Simulation summary

| Compound | Space group | Case | Theory | Remark | Result |
|---|---|---|---|---|---|
| MgVO2 | C2/m | under uniaxial strain of +2% in the [100] direction, other dimensions fixed | WC | - | total magnetic moment per atom 0.0 μB/atom |
| Hf2Fe2Si2C | C2/m | - | DFT-r2SCAN | - | K_0 166 GPa |
| Hf0.6La0.4O1.8 glass | - | - | r2SCAN+rVV10 | a learned potential made the glass | minimum thermal conductivity at 300 K (Cahill-Pohl model) 0.80 W/m·K; high-temperature k_min from the Cahill model 0.86 W/m·K; speed of sound (longitudinal) 4.49 km s⁻¹; transverse speed of sound 2.32 km s⁻¹ |
| BiAsSe3 | R3m | - | DFT-r2SCAN | - | r2SCAN band gap without spin-orbit coupling 0.60 eV |
| Si | - | Zr hopping between interstitial positions, q=0, unpaired electrons: 2 | DFT-HSE06 | At the lowest form or the saddle a carrier is only weakly bound, and spreads over much of the supercell | E_m (3D) 2.42 eV |
| HfSe2 | Pa-3 | - | optPBE-vdW | - | K_0 86 GPa |
| Be2PH | Pm | - | DFT-r2SCAN | - | electron effective mass m* 0.37 m0 |
| RbAuScTe3 | P21/m | - | r2SCAN+rVV10 | - | DOS at E_F 0.29 per eV per atom |